r2SCAN meta-GGA predicts that Bi2LuO4Br (P4/mmm, tetragonal) has a conduction-band effective mass of 0.27 m_e.

r2SCAN meta-GGA predicts that ZrCrCuS4 (Cm, monoclinic) has an elastic modulus c11 of 109 GPa, an elastic modulus c12 of 34.3 GPa, an elastic modulus c13 of 35.3 GPa, an elastic modulus c22 of 145 GPa, an elastic modulus c23 of 35.1 GPa and an elastic modulus c33 of 119 GPa.

r2SCAN meta-GGA gives ZrHf2B6 (P6/mmm, hexagonal) a PDOS(EF) of hafnium 5d orbitals per eV per atom of Hf of 0.18, a PDOS(EF) of zirconium 4d orbitals per eV per atom of Zr of 0.22 and a PDOS(EF) of boron 2p orbitals per eV per atom of B of 0.035.

r2SCAN+rVV10 predicts that tetragonal Pd4S(100) on a cubic CaO(100) substrate (remark: this method failed a lab check: work of separation) has a work of separation per unit area of 1.43 J/m^2.